Computed values

* Co5Fe (space group Cmmm): r²SCAN+rVV10 N(E) within ~0.2 eV of EF 0.615 states/eV per atom, spin polarization P close to the Fermi level -56.03 %, largest local magnetic moment (spin contribution) 2.943 μB